Simulation summary

formula & space group & case & theory & result \\
\hline
GeSiO4 & I-4 & - & r2SCAN & formation energy per atom -2.40 eV/atom \\
hexagonal SnSeTe & P6$_3$mc & P = 1.5 GPa & vdW-DF-C09 & calculated energy band gap 0.00 eV \\
Li-doped (10^16.5 cm⁻³) CuBr alloyed with 10% CuI and grown at 190 °C with an anion share of 1 & - & - & HSE (33% exact exchange) defect energies in mass action & log10 of the hole concentration in cm⁻³ 19.19; log₁₀(solubility/cm⁻³) 21.47; thermodynamic supersaturation -0.457 eV \\
orthorhombic copper cadmium germanium sulfide & Cmc2$_1$ & - & r2SCAN & net spin moment 0.00 μB per atom \\